DFT results

HfSiC2 in P-4m2
functional: SCAN
conventional cell volume (Z = 1): 51.94 Å³

FeNi in R-3m
functional: revPBE
unit cell volume (hexagonal axes): 70.21 Å³
number of atoms in the cell: 6
volume per atom: 11.70 Å³

MgP2S2Si2 in Fdd2
functional: r²SCAN
unit cell volume (56 atoms): 1154 Å³

CuGeSr in P63/mmc
functional: DFT-LDA
cell volume: 132.6 Å³
number of formula units Z: 2
volume per atom: 22.09 Å³

B2 AlIr in Pm-3m
functional: PET-OMat-S (machine-learned potential)
volume of the conventional unit cell: 27.39 Å³
number of formula units Z: 1

Al2AsP in R3m
functional: PET-OMAD-S+D3(BJ) (machine-learned potential)
cell volume (hexagonal axes): 252.8 Å³
number of formula units Z: 3

TiGaGe in Cmcm
functional: r²SCAN
volume of the conventional unit cell: 189.8 Å³
number of atoms in the cell: 12

Cr3Si-type AlMo3
functional: vdW-DF-cx
cell volume (8 atoms): 119.5 Å³
volume per atom: 14.93 Å³

CuNiRu in I4mm
functional: GGA-PBEsol
cell volume V: 70.83 Å³
number of atoms in the cell: 6
volume per atom: 11.80 Å³

ClNa3 in P4/mmm
functional: r2SCAN+rVV10
unit cell volume: 116.0 Å³
number of formula units Z: 1

GaS3Sb in C2/m
functional: DFT-LDA
cell volume (Z = 4): 434.8 Å³
volume per atom: 21.74 Å³

AuHf2Ru in P4/mmm
functional: r²SCAN
volume of the conventional unit cell: 72.68 Å³
number of atoms in the cell: 4
volume per atom: 18.17 Å³

Ce6S17Si4 in P-1
functional: GGA-PBE
unit cell volume: 1296 Å³
number of atoms in the cell: 54
volume per atom: 24.00 Å³

AsCdNa in P4/nmm
functional: r²SCAN
unit cell volume (Z = 2): 141.5 Å³

Ca5Ag in C2/m
functional: r²SCAN
unit cell volume: 445.6 Å³
number of formula units Z: 2
volume per atom: 37.13 Å³

rutile tin dioxide
functional: vdW-DF-cx
cell volume V: 76.18 Å³
number of atoms in the cell: 6
volume per atom: 12.70 Å³

Si2Sn in P2/m
functional: PET-MAD-S 1.6 (machine-learned potential)
cell volume: 295.7 Å³
number of atoms in the cell: 12
volume per atom: 24.64 Å³

Hf3PtS7Te in R3m
functional: GGA-PBEsol
unit cell volume (hexagonal axes, Z = 3): 799.0 Å³
volume per atom: 22.20 Å³

Ti3ZnC2 in P63/mmc
functional: PET-MAD-S 1.6 (machine-learned potential)
cell volume V: 149.5 Å³
number of formula units Z: 2

neodymium tantalate in Cmcm
functional: GGA-PBE
conventional cell volume (24 atoms): 348.5 Å³
volume per atom: 14.52 Å³

Co2NiBe3 in Cmcm
functional: r²SCAN
unit cell volume (Z = 4): 204.5 Å³

AlInO6SnSr in R3
functional: r2SCAN+D3(BJ)
conventional cell volume (hexagonal axes, Z = 3): 428.4 Å³

Ir4Pt2NiRhAl4 in I4mm
functional: vdW-DF3-opt1
unit cell volume (Z = 2): 328.4 Å³

AuIn2Sn2 in C2/c
functional: GGA-PBE
unit cell volume (Z = 4): 520.5 Å³

potassium tetrahydridozincate in Pnma
functional: rev-vdW-DF2
volume of the conventional unit cell: 448.8 Å³
number of formula units Z: 4

CIrTh in P42/mmc
functional: r²SCAN
conventional cell volume (Z = 2): 109.8 Å³
volume per atom: 18.30 Å³

AuIn2 in R-3m
functional: GGA-PBE
unit cell volume (hexagonal axes, Z = 18): 1415 Å³
volume per atom: 26.20 Å³

Br4Ca3F4Sr in P4mm
functional: vdW-DF3-opt2
conventional cell volume: 240.1 Å³
number of formula units Z: 1
volume per atom: 20.01 Å³

Al2BaHfO6 in R32
functional: GGA-PBEsol
unit-cell volume (hexagonal axes): 323.9 Å³
number of atoms in the cell: 30

Mo2P3Te2W2 in R3m
functional: r2SCAN+D4
cell volume V (hexagonal axes, 27 atoms): 482.0 Å³

Mg2O3Zn in Cmc21
functional: BEEF-vdW
cell volume: 296.7 Å³
number of formula units Z: 4

N2OSiTi in Cc
functional: GGA-PBEsol
volume of the unit cell: 283.6 Å³
number of formula units Z: 4
volume per atom: 14.18 Å³